{"compound": "delta-WN(11-20) slab", "system": "10.0 Å slab", "method": "r²SCAN", "surface energy [J/m²]": 1.85}